First-principles data

crystal, symmetry, measured, theory, result
tetragonal DyFe2Si2, I4/mmm, -, r2SCAN, shear modulus 72.6 GPa; Young's modulus 184 GPa; Poisson ratio 0.27; density 7.07 g/cm³; hydrostatic bulk modulus 132 GPa; universal anisotropy index 0.50
Li3Co2GaO6, P-3m1, -, r²SCAN+U, shear modulus 100 GPa; Young's modulus 248 GPa
rhombohedral alite (Ca3SiO5), -, Ca3SiO5 (phase not stated): Young's modulus = 135 GPa, r2SCAN, shear modulus 54 GPa; Young's modulus 139 GPa
rhombohedral ZrTa(PO4)3, R3c, -, r2SCAN, shear modulus 41.4 GPa; Young's modulus 109 GPa; Poisson ratio 0.31; density 3.67 g/cm³; hydrostatic bulk modulus 75.8 GPa; universal anisotropy index 2.8